{"compound": "Ir2S3", "space_group": "R-3c", "measured": "Ir2S3 (Pbcn): heat capacity 26.122 cal/(mol K) (298 K)", "method": "r²SCAN", "isochoric heat capacity C_V at T = 50 K [J/(mol K)]": 17.5, "isochoric heat capacity C_V at T = 100 K [J/(mol K)]": 47.0, "isochoric heat capacity C_V at T = 200 K [J/(mol K)]": 88.5, "isochoric heat capacity C_V at T = 298 K [J/(mol K)]": 105.5, "isochoric heat capacity C_V at T = 600 K [J/(mol K)]": 119.5, "isochoric heat capacity C_V at T = 1000 K [J/(mol K)]": 123.0}
{"compound": "BaCdGe", "space_group": "P63/mmc, no. 194", "method": "r²SCAN", "formation energy relative to the convex hull [meV per atom]": 0.0, "crystal binding energy relative to isolated atoms [eV atom⁻¹]": 2.91, "electronic DOS g(E_F) [per eV per atom]": 0.09, "γ_band [mJ/(mol K²)]": 0.63, "crystallographic density D_x [g/cc]": 5.83}
{"compound": "Nb4CoP", "space_group": "P4/mcc, no. 124", "method": "r²SCAN", "vib. entropy (50 K) [J/(mol K)]": 9.0, "vib. entropy (100 K) [J/(mol K)]": 46.2, "vib. entropy (200 K) [J/(mol K)]": 119.4, "vib. entropy (298 K) [J/(mol K)]": 172.2, "vib. entropy (600 K) [J/(mol K)]": 271.8, "vib. entropy (1000 K) [J/(mol K)]": 347.4}
{"compound": "BaCr2As2", "space_group": "I4/mmm, no. 139", "method": "r²SCAN", "vib. entropy (50 K) [J/(mol K)]": 24.5, "vib. entropy (100 K) [J/(mol K)]": 69.5, "vib. entropy (200 K) [J/(mol K)]": 138.5, "vib. entropy (298 K) [J/(mol K)]": 184.5, "vib. entropy (600 K) [J/(mol K)]": 269.5, "vib. entropy (1000 K) [J/(mol K)]": 332.5}